{"compound": "Bi₂RaO₄", "space_group": "C2/m, #12", "method": "r2SCAN+rVV10", "energy above hull [meV/atom]": 0.0, "cohesive energy [eV/atom]": 4.41, "density [g/cm³]": 8.58, "formation energy with spin-orbit coupling [eV/atom]": -1.716}
{"compound": "AlRuCrHf", "space_group": "F4̄3m, #216", "method": "r2SCAN", "energy above hull [meV/atom]": 0.0, "cohesive energy [eV/atom]": 5.51, "density [g/cm³]": 9.62, "formation energy with spin-orbit coupling [eV/atom]": -0.574}
{"compound": "Ba4SnS5", "space_group": "I4", "method": "r2SCAN+rVV10", "energy above hull [meV/atom]": 41, "cohesive energy [eV/atom]": 4.82, "density [g/cm³]": 4.39, "formation energy with spin-orbit coupling [eV/atom]": -2.039}
{"compound": "ZnTlRbI₄", "space_group": "P2₁/m, #11", "method": "r2SCAN+rVV10", "energy above hull [meV/atom]": 7, "cohesive energy [eV/atom]": 2.52, "density [g/cm³]": 5.09, "formation energy with spin-orbit coupling [eV/atom]": -0.961}
{"compound": "RbHoSe₂O₈", "space_group": "P3̄, #147", "method": "r2SCAN", "remark": "4f levels left out", "energy above hull [meV/atom]": 0.0, "density [g/cm³]": 4.20}
{"compound": "HoNd₂K₃O₆", "space_group": "C2/m, #12", "method": "r2SCAN", "remark": "4f levels left out", "energy above hull [meV/atom]": 7, "density [g/cm³]": 5.40}
{"compound": "Cs4LaPm3Se8", "space_group": "R-3m", "method": "r2SCAN+rVV10", "energy above hull [meV/atom]": 2, "density [g/cm³]": 5.27}
{"compound": "LiCdMnCl6", "space_group": "P42nm", "method": "r2SCAN+U", "energy above hull [meV/atom]": 42, "density [g/cm³]": 3.07}
{"compound": "CuPF₇", "space_group": "Imma, #74", "method": "r2SCAN", "energy above hull [meV/atom]": 18, "cohesive energy [eV/atom]": 3.95, "density [g/cm³]": 3.24}
{"compound": "C₁₀H₂₂CoN₄O₁₆P₄", "space_group": "P1̄, #2", "method": "r2SCAN+U+rVV10", "energy above hull [meV/atom]": 194, "density [g/cm³]": 2.06}
{"compound": "AlAgO₂", "space_group": "R3m, #160", "method": "r2SCAN", "energy above hull [meV/atom]": 80, "cohesive energy [eV/atom]": 5.14, "density [g/cm³]": 6.46}
{"compound": "RbLiNpO3", "space_group": "Cmcm", "method": "r2SCAN", "energy above hull [meV/atom]": 0.0, "cohesive energy [eV/atom]": 5.23, "density [g/cm³]": 6.42, "formation energy with spin-orbit coupling [eV/atom]": -2.694}
{"compound": "OsCuF₆", "space_group": "P3̄1c, #163", "method": "r2SCAN+U", "energy above hull [meV/atom]": 29, "density [g/cm³]": 5.89, "formation energy with spin-orbit coupling [eV/atom]": -1.882}
{"compound": "C₁₆H₁₃IOSe", "space_group": "P1̄, #2", "method": "r2SCAN+rVV10", "energy above hull [meV/atom]": 218, "cohesive energy [eV/atom]": 5.02, "density [g/cm³]": 2.05, "formation energy with spin-orbit coupling [eV/atom]": 0.006}
{"compound": "CoK₂Cl₄F₂", "space_group": "C2/m, #12", "method": "r2SCAN+U", "energy above hull [meV/atom]": 123, "density [g/cm³]": 2.61}
{"compound": "CrAgNaCl₆", "space_group": "C2, #5", "method": "r2SCAN+U", "energy above hull [meV/atom]": 32, "density [g/cm³]": 3.03}
{"compound": "Rb2NaInSb2", "space_group": "Ibam", "method": "r2SCAN+rVV10", "energy above hull [meV/atom]": 0.0, "cohesive energy [eV/atom]": 2.45, "density [g/cm³]": 4.24, "formation energy with spin-orbit coupling [eV/atom]": -0.615}
{"compound": "WSnCaO₆", "space_group": "P3̄1c, #163", "method": "r2SCAN", "energy above hull [meV/atom]": 135, "cohesive energy [eV/atom]": 5.78, "density [g/cm³]": 6.07, "formation energy with spin-orbit coupling [eV/atom]": -2.396}
{"compound": "BiLa₂Rb₃Te₆", "space_group": "C2/m, #12", "method": "r2SCAN+rVV10", "energy above hull [meV/atom]": 8, "cohesive energy [eV/atom]": 3.77, "density [g/cm³]": 5.25, "formation energy with spin-orbit coupling [eV/atom]": -1.371}
{"compound": "InBa₂F₈", "space_group": "P1̄, #2", "method": "r2SCAN", "energy above hull [meV/atom]": 70, "cohesive energy [eV/atom]": 4.52, "density [g/cm³]": 5.14}
{"compound": "Rb3LaO3", "space_group": "Imma", "method": "r2SCAN", "energy above hull [meV/atom]": 29, "cohesive energy [eV/atom]": 4.14, "density [g/cm³]": 4.38}
{"compound": "Rb6OSe2", "space_group": "P-3m1", "method": "r2SCAN+rVV10", "energy above hull [meV/atom]": 0.0, "cohesive energy [eV/atom]": 2.70, "density [g/cm³]": 3.96}
{"compound": "Mg₃IO₆", "space_group": "R3̄, #148", "method": "r2SCAN", "energy above hull [meV/atom]": 45, "cohesive energy [eV/atom]": 4.24, "density [g/cm³]": 4.22, "formation energy with spin-orbit coupling [eV/atom]": -1.890}
{"compound": "TaFeO₄", "space_group": "C2/m, #12", "method": "r2SCAN+U", "energy above hull [meV/atom]": 9, "density [g/cm³]": 6.51, "formation energy with spin-orbit coupling [eV/atom]": -2.580}